1. Al₃BP₃Sb (No. 38): HSE06 volume of the conventional unit cell (16 atoms) 319.5 Å³
2. NbSi₅C₆ (No. 115): r2SCAN volume of the conventional unit cell (12 atoms) 131.8 Å³, volume per atom 10.98 Å³
3. Ac2CoAl2O7 (P-421m): r²SCAN+U volume of the conventional unit cell 354.0 Å³, number of atoms in the cell 24
4. AsNO (I212121): PET-OMAD-S (machine-learned potential) volume of the conventional unit cell 182.5 Å³, number of atoms in the cell 12
5. SnGeBi₂S₅ (No. 160): rev-vdW-DF2 volume of the conventional unit cell (hexagonal axes, 27 atoms) 674.5 Å³, volume per atom 24.98 Å³
6. BaZn₂Si₂ (No. 164): r2SCAN volume of the conventional unit cell (5 atoms) 117.3 Å³
7. Mn₂Al (No. 227): PBEsol volume of the conventional unit cell 282.0 Å³, number of atoms in the cell 24
8. Na3CoB3O7 (P-1): PBE+U volume of the conventional unit cell 348.3 Å³, number of atoms in the cell 28, volume per atom 12.44 Å³
9. MgAu₈Al₂ (No. 12): r2SCAN volume of the conventional unit cell (22 atoms) 372.2 Å³
10. W2Fe5Al3 (I4/m): r2SCAN volume of the conventional unit cell (40 atoms) 488.4 Å³
11. InAuCuSn (No. 156): PBEsol volume of the conventional unit cell (Z = 1) 79.97 Å³
12. 3C-silicon carbide (No. 216): SevenNet-0+D3(BJ) (machine-learned potential) volume of the conventional unit cell (8 atoms) 82.12 Å³, volume per atom 10.27 Å³
13. In₂GaBP₄ (No. 25): PET-OMAD-S (machine-learned potential) volume of the conventional unit cell 160.2 Å³, number of formula units Z 1, volume per atom 20.02 Å³
14. TiAl2 (Cmmm): LDA volume of the conventional unit cell (Z = 4) 181.8 Å³
15. MgPb3SnS5 (R3m): PBE0-1/3 volume of the conventional unit cell (hexagonal axes) 726.9 Å³, number of atoms in the cell 30, volume per atom 24.23 Å³
16. SrAu₂In₂ (No. 129): r2SCAN volume of the conventional unit cell (10 atoms) 250.2 Å³
17. rock-salt lanthanum arsenide: PET-MAD-S 1.6 (machine-learned potential) volume of the conventional unit cell (8 atoms) 233.0 Å³
18. HfSnO4 (Cmmm): PBE volume of the conventional unit cell (12 atoms) 152.6 Å³
19. CaNiSi₂O₆ (No. 15): HSE06 volume of the conventional unit cell (Z = 4) 440.0 Å³
20. Sc7Mo12TcO48 (P1): r2SCAN volume of the conventional unit cell (Z = 1) 1226 Å³
21. BaBF₅ (No. 31): SevenNet-0 (machine-learned potential) volume of the conventional unit cell (Z = 2) 201.0 Å³
22. Al₇C (No. 143): r2SCAN volume of the conventional unit cell (72 atoms) 1074 Å³
23. NaCl-type neptunium monophosphide: AM05 volume of the conventional unit cell 165.6 Å³, number of atoms in the cell 8, volume per atom 20.70 Å³
24. K2CdCl4 (C2/m): r2SCAN volume of the conventional unit cell 381.5 Å³, number of atoms in the cell 14, volume per atom 27.25 Å³